formula & space group & functional & result \\
\hline
LiTi$_2$Cl$_6$ & C2/m & r²SCAN+U+rVV10 & E$_{hull}$ 0.0 meV atom⁻¹; calculated density 2.68 g/cc \\
KHg$_2$AuBr$_8$ & P$\bar{1}$ & r²SCAN+rVV10 & E$_{hull}$ 55 meV atom⁻¹; atomisation energy per atom 2.14 eV atom⁻¹; calculated density 5.34 g/cc; heat of formation with spin-orbit effects included -0.632 eV atom⁻¹ \\
K6Br5Cl & C2/m & r²SCAN+rVV10 & E$_{hull}$ 2 meV atom⁻¹; atomisation energy per atom 3.22 eV atom⁻¹; calculated density 2.71 g/cc \\
BiMg2AlO6 & R3 & r2SCAN & E$_{hull}$ 50 meV atom⁻¹; atomisation energy per atom 4.95 eV atom⁻¹; calculated density 5.97 g/cc; heat of formation with spin-orbit effects included -2.271 eV atom⁻¹ \\